First-principles data

1. Cs2RbCr2Br7 (space group I4/mmm, #139): r²SCAN+U+rVV10 unit cell volume (Z = 2) 778.1 Å³
2. Th2NAsO (space group P2/m, #10): DFT (PBEsol) unit cell volume (Z = 2) 193.7 Å³, volume per atom 19.37 Å³